Calculated properties

CdSe0.257S0.743 [F-43m, cubic], random solid solution; r2SCAN+rVV10; energy of mixing 2.9 meV atom⁻¹; alloy interaction parameter 0.030 eV per shared site; crystal density 5.03 g/cm³; relative volume of mixing ΔV_mix/V_Vegard -0.1 %
43.4Al2O3·45TiO2·11.6Sc2O3 glass; r2SCAN+rVV10 (remark: a learned potential made the glass); harmonic lattice specific heat CV at 500 K 0.908 J/(g K); harmonic lattice specific heat CV at 600 K 0.950 J/(g K)
AuPdZr [I4mm, tetragonal]; r2SCAN; atomic volume 17.9 Å3/atom
Sr2H3B5O11 [C2]; HSE06; calculated minimum vertical gap between the valence and conduction bands 7.47 eV; calculated fundamental gap including spin–orbit effects 7.38 eV